Calculated properties

formula & space group & functional & result \\
\hline
BeGaAlSe4 & I-4 & DFT-r2SCAN & m$_e$* (DOS) 0.45 m_e; electron effective density of states (Nc) at 300 K 7.7e+18 per cm³; E$_{CB2}$ − E$_{CB1}$ 0.31 eV; m$_h$* 0.74 m_e; density-of-states mass m$_d$* for holes 2.5 m_e; hole effective density of states (Nv) at 300 K 1e+20 per cm³ \\
C$_{13}$H$_{13}$BrN$_2$O$_5$ & P2$_1$, No. 4 & r2SCAN+rVV10 & m$_e$* (DOS) 24 m_e; electron effective density of states (Nc) at 300 K 3e+21 per cm³; E$_{CB2}$ − E$_{CB1}$ 0.00 eV; m$_h$* 12 m_e; density-of-states mass m$_d$* for holes 11 m_e; hole effective density of states (Nv) at 300 K 9.3e+20 per cm³ \\
SbH$_3$SO$_4$F$_6$ & P-1, No. 2 & r2SCAN+rVV10 & m$_e$* (DOS) 1.0 m_e; electron effective density of states (Nc) at 300 K 2.6e+19 per cm³; E$_{CB2}$ − E$_{CB1}$ 0.53 eV; density-of-states mass m$_d$* for holes 27 m_e; hole effective density of states (Nv) at 300 K 3.6e+21 per cm³; energy separation between the two highest valence bands 0.00 eV \\
TlIn$_2$PaBr$_8$ & P2/m, No. 10 & r2SCAN+rVV10 & m$_e$* (DOS) 25 m_e; electron effective density of states (Nc) at 300 K 3.1e+21 per cm³; E$_{CB2}$ − E$_{CB1}$ 0.17 eV; m$_h$* 1.5 m_e; density-of-states mass m$_d$* for holes 1.4 m_e; hole effective density of states (Nv) at 300 K 4.1e+19 per cm³ \\
C$_{14}$H$_{24}$CuN$_2$O$_{10}$S$_4$ & P-1, No. 2 & r2SCAN+rVV10 & m$_e$* (DOS) 12 m_e; electron effective density of states (Nc) at 300 K 9.8e+20 per cm³; energy distance to the next-lowest conduction band with the same spin orientation 1.26 eV; energy separation to the opposite-spin conduction band minimum 1.23 eV; m$_h$* 16 m_e; density-of-states mass m$_d$* for holes 6.2 m_e \\
KAm$_2$NbO$_6$ & C2/m, No. 12 & DFT-r2SCAN & m$_e$* (DOS) 5.9 m_e; electron effective density of states (Nc) at 300 K 3.6e+20 per cm³; energy distance to the next-lowest conduction band with the same spin orientation 0.05 eV; m$_h$* 13 m_e; density-of-states mass m$_d$* for holes 12 m_e; hole effective density of states (Nv) at 300 K 1e+21 per cm³ \\
KAuF$_4$ & I4/mcm, No. 140 & DFT-r2SCAN & m$_e$* (DOS) 7.4 m_e; electron effective density of states (Nc) at 300 K 5e+20 per cm³; E$_{CB2}$ − E$_{CB1}$ 0.04 eV; m$_h$* 5.5 m_e; density-of-states mass m$_d$* for holes 10 m_e; hole effective density of states (Nv) at 300 K 8.2e+20 per cm³ \\
Rb$_3$TlO$_3$ & C2/m, No. 12 & DFT-r2SCAN & m$_e$* (DOS) 0.48 m_e; electron effective density of states (Nc) at 300 K 8.4e+18 per cm³; E$_{CB2}$ − E$_{CB1}$ 1.70 eV; m$_h$* 8.4 m_e; density-of-states mass m$_d$* for holes 13 m_e; hole effective density of states (Nv) at 300 K 1.1e+21 per cm³ \\
CuHfNS & R-3m, No. 166 & DFT-r2SCAN & m$_e$* (DOS) 2.9 m_e; electron effective density of states (Nc) at 300 K 1.2e+20 per cm³; E$_{CB2}$ − E$_{CB1}$ 1.08 eV; m$_h$* 1.5 m_e; density-of-states mass m$_d$* for holes 3.0 m_e; hole effective density of states (Nv) at 300 K 1.3e+20 per cm³ \\
PtP$_2$O$_6$ & Pmna, No. 53 & DFT-r2SCAN & m$_e$* (DOS) 7.1 m_e; electron effective density of states (Nc) at 300 K 4.7e+20 per cm³; E$_{CB2}$ − E$_{CB1}$ 0.00 eV; m$_h$* 4.3 m_e; density-of-states mass m$_d$* for holes 8.7 m_e; hole effective density of states (Nv) at 300 K 6.5e+20 per cm³ \\
Ca$_2$ThNpAs$_4$ & P2/m, No. 10 & r2SCAN+rVV10 & m$_e$* (DOS) 5.9 m_e; electron effective density of states (Nc) at 300 K 3.6e+20 per cm³; energy distance to the next-lowest conduction band with the same spin orientation 0.00 eV; m$_h$* 0.65 m_e; density-of-states mass m$_d$* for holes 0.71 m_e; hole effective density of states (Nv) at 300 K 1.5e+19 per cm³ \\
Na$_2$CeCuF$_8$ & P-1, No. 2 & DFT-r2SCAN & m$_e$* (DOS) 17 m_e; electron effective density of states (Nc) at 300 K 1.7e+21 per cm³; energy distance to the next-lowest conduction band with the same spin orientation 0.03 eV; energy separation to the opposite-spin conduction band minimum 0.03 eV; m$_h$* 6.3 m_e; density-of-states mass m$_d$* for holes 8.2 m_e \\
Mn(NH2)2F2 & C2/m & r2SCAN+rVV10 & m$_e$* (DOS) 5.8 m_e; electron effective density of states (Nc) at 300 K 3.5e+20 per cm³; energy distance to the next-lowest conduction band with the same spin orientation 0.21 eV; m$_h$* 1.3 m_e; density-of-states mass m$_d$* for holes 6.6 m_e; hole effective density of states (Nv) at 300 K 4.3e+20 per cm³ \\
Ni$_2$V$_2$O$_7$ & C2/m, No. 12 & r2SCAN+U & m$_e$* (DOS) 5.5 m_e; electron effective density of states (Nc) at 300 K 3.3e+20 per cm³; energy distance to the next-lowest conduction band with the same spin orientation 0.02 eV; m$_h$* 7.9 m_e; density-of-states mass m$_d$* for holes 10 m_e; hole effective density of states (Nv) at 300 K 8e+20 per cm³ \\
Hg$_3$RuO$_2$F$_6$ & P-3m1, No. 164 & r2SCAN+rVV10 & m$_e$* (DOS) 24 m_e; electron effective density of states (Nc) at 300 K 2.9e+21 per cm³; energy distance to the next-lowest conduction band with the same spin orientation 0.00 eV; density-of-states mass m$_d$* for holes 29 m_e; hole effective density of states (Nv) at 300 K 4e+21 per cm³; splitting between the top valence band and the next same-spin band 0.73 eV \\
Li$_4$VCl$_6$F & R3m, No. 160 & r2SCAN+U & m$_e$* (DOS) 3.6 m_e; electron effective density of states (Nc) at 300 K 1.7e+20 per cm³; energy distance to the next-lowest conduction band with the same spin orientation 1.42 eV; energy separation to the opposite-spin conduction band minimum 1.21 eV; m$_h$* 5.0 m_e; density-of-states mass m$_d$* for holes 5.3 m_e \\
CaBiO$_2$F & P2$_1$/m, No. 11 & DFT-r2SCAN & m$_e$* (DOS) 2.8 m_e; electron effective density of states (Nc) at 300 K 1.2e+20 per cm³; E$_{CB2}$ − E$_{CB1}$ 0.25 eV; m$_h$* 1.3 m_e; density-of-states mass m$_d$* for holes 3.0 m_e; hole effective density of states (Nv) at 300 K 1.3e+20 per cm³ \\
Hg(HF2)2 & Fddd & DFT-r2SCAN & m$_e$* (DOS) 0.48 m_e; electron effective density of states (Nc) at 300 K 8.3e+18 per cm³; E$_{CB2}$ − E$_{CB1}$ 2.89 eV; m$_h$* 8.1 m_e; density-of-states mass m$_d$* for holes 17 m_e; hole effective density of states (Nv) at 300 K 1.7e+21 per cm³ \\
NaNi2H3S2O10 & C2/m & r2SCAN+U & m$_e$* (DOS) 7.1 m_e; electron effective density of states (Nc) at 300 K 4.7e+20 per cm³; energy distance to the next-lowest conduction band with the same spin orientation 0.04 eV; energy separation to the opposite-spin conduction band minimum 1.56 eV; m$_h$* 3.2 m_e; density-of-states mass m$_d$* for holes 3.0 m_e \\
Na2AgYF6 & P21/c & DFT-r2SCAN & m$_e$* (DOS) 0.66 m_e; electron effective density of states (Nc) at 300 K 1.3e+19 per cm³; E$_{CB2}$ − E$_{CB1}$ 1.22 eV; m$_h$* 9.0 m_e; density-of-states mass m$_d$* for holes 12 m_e; hole effective density of states (Nv) at 300 K 1.1e+21 per cm³ \\
InO$_2$H & Pnnm, No. 58 & DFT-r2SCAN & m$_e$* (DOS) 0.26 m_e; electron effective density of states (Nc) at 300 K 3.4e+18 per cm³; E$_{CB2}$ − E$_{CB1}$ 4.75 eV; m$_h$* 2.8 m_e; density-of-states mass m$_d$* for holes 7.8 m_e; hole effective density of states (Nv) at 300 K 5.5e+20 per cm³ \\
NaTcO(PO$_4$) & C2/c, No. 15 & DFT-r2SCAN & m$_e$* (DOS) 8.2 m_e; electron effective density of states (Nc) at 300 K 5.9e+20 per cm³; energy distance to the next-lowest conduction band with the same spin orientation 0.00 eV; m$_h$* 1.0 m_e; density-of-states mass m$_d$* for holes 7.5 m_e; hole effective density of states (Nv) at 300 K 5.2e+20 per cm³ \\
Li$_4$CePu$_3$S$_8$ & R-3m, No. 166 & DFT-r2SCAN & m$_e$* (DOS) 17 m_e; electron effective density of states (Nc) at 300 K 1.7e+21 per cm³; energy distance to the next-lowest conduction band with the same spin orientation 0.00 eV; density-of-states mass m$_d$* for holes 15 m_e; hole effective density of states (Nv) at 300 K 1.5e+21 per cm³; splitting between the top valence band and the next same-spin band 0.45 eV \\
C$_{16}$H$_{30}$N$_4$O$_2$S$_2$ & P-1, No. 2 & r2SCAN+rVV10 & m$_e$* (DOS) 3.4 m_e; electron effective density of states (Nc) at 300 K 1.6e+20 per cm³; E$_{CB2}$ − E$_{CB1}$ 0.02 eV; m$_h$* 11 m_e; density-of-states mass m$_d$* for holes 12 m_e; hole effective density of states (Nv) at 300 K 1.1e+21 per cm³ \\
Tl2U3SbO12 & C2/m & r2SCAN+U & m$_e$* (DOS) 15 m_e; electron effective density of states (Nc) at 300 K 1.5e+21 per cm³; energy distance to the next-lowest conduction band with the same spin orientation 0.00 eV; energy separation to the opposite-spin conduction band minimum 0.01 eV; density-of-states mass m$_d$* for holes 19 m_e; hole effective density of states (Nv) at 300 K 2e+21 per cm³ \\
AuGaO$_2$ & R-3m, No. 166 & DFT-r2SCAN & m$_e$* (DOS) 0.42 m_e; electron effective density of states (Nc) at 300 K 6.7e+18 per cm³; E$_{CB2}$ − E$_{CB1}$ 4.08 eV; m$_h$* 0.46 m_e; density-of-states mass m$_d$* for holes 2.1 m_e; hole effective density of states (Nv) at 300 K 7.6e+19 per cm³ \\
NiMoO$_4$ & Cmcm, No. 63 & r2SCAN+U & m$_e$* (DOS) 13 m_e; electron effective density of states (Nc) at 300 K 1.1e+21 per cm³; energy distance to the next-lowest conduction band with the same spin orientation 0.00 eV; m$_h$* 2.9 m_e; density-of-states mass m$_d$* for holes 2.7 m_e; hole effective density of states (Nv) at 300 K 1.1e+20 per cm³ \\
Rb$_2$TlNpBr$_6$ & P2$_1$/c, No. 14 & r2SCAN+rVV10 & m$_e$* (DOS) 16 m_e; electron effective density of states (Nc) at 300 K 1.6e+21 per cm³; energy distance to the next-lowest conduction band with the same spin orientation 0.00 eV; energy separation to the opposite-spin conduction band minimum 0.77 eV; m$_h$* 20 m_e; density-of-states mass m$_d$* for holes 7.4 m_e \\
Ca2BiTaO6 & Cmc21 & DFT-r2SCAN & m$_e$* (DOS) 2.6 m_e; electron effective density of states (Nc) at 300 K 1.1e+20 per cm³; E$_{CB2}$ − E$_{CB1}$ 0.56 eV; m$_h$* 4.8 m_e; density-of-states mass m$_d$* for holes 6.6 m_e; hole effective density of states (Nv) at 300 K 4.2e+20 per cm³ \\
ZnMnO3 & Pnma & r2SCAN+U & m$_e$* (DOS) 4.3 m_e; electron effective density of states (Nc) at 300 K 2.3e+20 per cm³; energy distance to the next-lowest conduction band with the same spin orientation 0.00 eV; energy separation to the opposite-spin conduction band minimum 0.78 eV; m$_h$* 2.5 m_e; density-of-states mass m$_d$* for holes 3.4 m_e \\
K$_4$OBrCl & Cmcm, No. 63 & r2SCAN+rVV10 & m$_e$* (DOS) 0.45 m_e; electron effective density of states (Nc) at 300 K 7.6e+18 per cm³; E$_{CB2}$ − E$_{CB1}$ 1.77 eV; m$_h$* 1.8 m_e; density-of-states mass m$_d$* for holes 6.4 m_e; hole effective density of states (Nv) at 300 K 4e+20 per cm³ \\
Tl$_3$AgCr$_4$O$_{14}$ & C2/c, No. 15 & DFT-r2SCAN & m$_e$* (DOS) 9.2 m_e; electron effective density of states (Nc) at 300 K 7e+20 per cm³; E$_{CB2}$ − E$_{CB1}$ 0.00 eV; m$_h$* 14 m_e; density-of-states mass m$_d$* for holes 12 m_e; hole effective density of states (Nv) at 300 K 1e+21 per cm³ \\